Computed values

YVF5 (C2/c) was studied in r2SCAN+U, where its mean Y on-site force constant equals 270 N/m, its mean V on-site force constant equals 265 N/m and its mean F on-site force constant equals 113 N/m.

Within r2SCAN meta-GGA, KZn2(BO3)Br2 (R32) is found to have a mean K on-site force constant of 27 N/m, a mean Zn on-site force constant of 178 N/m, a mean B on-site force constant of 632 N/m, a mean O on-site force constant of 354 N/m and a mean Br on-site force constant of 52 N/m.

Within r2SCAN+U, VO2 (vanadium(IV) oxide) (P-1) is found to have a mean V on-site force constant of 379 N/m and a mean O on-site force constant of 225 N/m.

Ba2BiVO6 (Cmc2_1) was studied in r2SCAN meta-GGA, where its mean Ba on-site force constant equals 101 N/m, its mean Bi on-site force constant equals 232 N/m, its mean V on-site force constant equals 806 N/m and its mean O on-site force constant equals 185 N/m.

Ba2AgF8 (Immm) was studied in r2SCAN meta-GGA, where its mean Ag on-site force constant equals 464 N/m, its mean Ba on-site force constant equals 102 N/m and its mean F on-site force constant equals 89 N/m.

CaBi2TiO6 (R3) was studied in r2SCAN meta-GGA, where its mean Ca on-site force constant equals 168 N/m, its mean Bi on-site force constant equals 180 N/m, its mean Ti on-site force constant equals 331 N/m and its mean O on-site force constant equals 151 N/m.

Within r2SCAN meta-GGA, 4H-barium ruthenium trioxide is found to have a mean Ba on-site force constant of 81 N/m, a mean Ru on-site force constant of 416 N/m and a mean O on-site force constant of 159 N/m.

Within r2SCAN+U, LaCo3O6 (C2/m) is found to have a mean La on-site force constant of 156 N/m, a mean Co on-site force constant of 508 N/m and a mean O on-site force constant of 257 N/m.